First-principles data

When Al3Co2Ni in #139 is calculated with DFT-LDA (remark: doubtful), the volume of the conventional unit cell is 267.3 Å³ and the number of atoms in the cell is 24.
We ran PW91 on SiTa in #119 and found that its cell volume is 67.97 Å³ and its number of atoms in the cell is 4.
We ran SevenNet-l3i5 (machine-learned potential) on Fe2Ni3Ag3 in P4mm and found that its unit cell volume is 111.3 Å³, its number of atoms in the cell is 8 and its volume per atom is 13.91 Å³.
We ran r2SCAN+rVV10 on InLaSe3 in #62 and found that its volume of the conventional unit cell (20 atoms) is 498.0 Å³ and its volume per atom is 24.90 Å³.
When PtGe11O24 in #5 is calculated with r2SCANh, the conventional cell volume is 1319 Å³ and the number of formula units Z is 4.
When FeB-type HfSi is calculated with DFT (PBEsol), the unit cell volume is 133.4 Å³ and the number of formula units Z is 4.
When CdPb2SnTe4 in #10 is calculated with PET-OMAD-S (machine-learned potential), the unit cell volume (Z = 1) is 248.5 Å³ and the volume per atom is 31.06 Å³.
When La5Si3 in #140 is calculated with optB88-vdW, the unit cell volume is 889.6 Å³ and the number of atoms in the cell is 32.
When Cd2MgCaBa2Sb2As2 in #8 is calculated with DFT (PBEsol), the unit-cell volume is 575.3 Å³, the number of formula units Z is 2 and the volume per atom is 28.76 Å³.
We ran PET-OMAD-S (machine-learned potential) on AlGa2Ru3 in #65 and found that its unit cell volume is 159.2 Å³ and its number of formula units Z is 2.
When Ni5Mo in #65 is calculated with EAM (force field), the volume of the conventional unit cell is 137.7 Å³ and the number of formula units Z is 2.
We ran DFT (r2SCAN) on Rh4Hf3Ge2Si2 in #71 and found that its unit cell volume (Z = 2) is 346.3 Å³ and its volume per atom is 15.74 Å³.